Computed values

In2B (Immm) | r2SCAN | conventional cell volume (30 atoms): 613.2 Å³
zinc-blende CdTe | PBEsol | cell volume (Z = 4): 273.7 Å³
ZrWSi (P-62m) | PBEsol | volume of the conventional unit cell (9 atoms): 148.0 Å³
Y2Nb2GeSi (P4mm) | r2SCAN | cell volume V: 126.2 Å³ | number of atoms in the cell: 6 | volume per atom: 21.04 Å³
TeO2 (C2) | PBEsol (remark: doubtful: it relaxed to a cell whose proportions differ from the given one's by over 8%) | volume of the conventional unit cell: 181.6 Å³ | number of atoms in the cell: 12 | volume per atom: 15.13 Å³
BaB6 (Pm-3m) | MS2 | cell volume V (Z = 1): 76.85 Å³
ordered Mg0.5Zn0.5S (I-42d) | mBEEF | volume of the unit cell: 342.1 Å³ | number of atoms in the cell: 16
PtCu2Al (P4/mmm) | MS2 | volume of the conventional unit cell: 51.42 Å³ | number of atoms in the cell: 4 | volume per atom: 12.85 Å³
In2AlNAs2 (I-4m2) | PBEsol | cell volume V: 259.3 Å³ | number of formula units Z: 2 | volume per atom: 21.61 Å³
Ta5Re2Os8Al5 (I4/m) | r2SCAN | cell volume V (Z = 2): 596.4 Å³ | volume per atom: 14.91 Å³
BaAu4 (I4/mmm) | r2SCAN | volume of the conventional unit cell (10 atoms): 244.8 Å³
Mg12Se2S21 (P3) | PBEsol | cell volume: 666.1 Å³ | number of atoms in the cell: 35
Cr3Ni3Pd (Amm2) | r2SCAN | conventional cell volume: 343.3 Å³ | number of formula units Z: 4
Pt4Pd3Al (I4/mmm) | AM05 | cell volume V: 231.4 Å³ | number of formula units Z: 2
Sr2Mg2Zn3AgSi4 (Cm) | PET-MAD-S 1.6 (machine-learned potential) | conventional cell volume: 488.5 Å³ | number of formula units Z: 2
perovskite KNiF3 (Pm-3m) | SevenNet-0 (machine-learned potential) | unit cell volume (Z = 1): 67.56 Å³ | volume per atom: 13.51 Å³
HfOS (P213) | PBEsol | unit cell volume (12 atoms): 180.6 Å³ | volume per atom: 15.05 Å³
Li2SrNb2O7 (I4/mmm) | PBEsol | volume of the unit cell (24 atoms): 280.3 Å³ | volume per atom: 11.68 Å³
Bi4Si3O12 (I-43m) | PBE | unit-cell volume: 525.5 Å³ | number of formula units Z: 2 | volume per atom: 13.83 Å³
Cd2In2O5 (R3m) | MACE-MPA-0 (machine-learned potential) | volume of the conventional unit cell (hexagonal axes): 414.2 Å³ | number of formula units Z: 3 | volume per atom: 15.34 Å³
KFeSi2O6 (Fdd2) | r2SCAN+U | unit cell volume: 1270 Å³ | number of formula units Z: 8
Ca2AlCrF10 (P-1) | HSE06 | unit cell volume (Z = 1): 193.1 Å³
Tm6YP3S6 (P-31m) | r2SCAN | unit cell volume: 380.5 Å³ | number of formula units Z: 1
ScIn3O6 (Ia-3) | HSE06 | cell volume: 1022 Å³ | number of formula units Z: 8
Ga4AlNP4 (R3m) | r2SCAN | cell volume (hexagonal axes): 546.5 Å³ | number of atoms in the cell: 30
Ba3ZrTi2S9 (P4mm) | SevenNet-l3i5 (machine-learned potential) | unit cell volume (15 atoms): 357.6 Å³ | volume per atom: 23.84 Å³
AlB6N4As3 (Cm) | PBEsol | volume of the conventional unit cell (28 atoms): 262.5 Å³
HgAlSCl (P3m1) | PBEsol (remark: doubtful: it relaxed to a cell whose proportions differ from the given one's by over 8%) | unit cell volume: 103.9 Å³ | number of formula units Z: 1
TaZnAl2 (I4/mmm) | r2SCAN | unit cell volume: 124.9 Å³ | number of atoms in the cell: 8
VCo4H5 (I4/m) | r2SCAN | conventional cell volume (20 atoms): 127.0 Å³ | volume per atom: 6.350 Å³
MgCu2 (Fd-3m) | PBEsol | volume of the unit cell (Z = 8): 334.5 Å³
Th2BiSb (P4/mmm) | r2SCAN | unit-cell volume (Z = 1): 133.2 Å³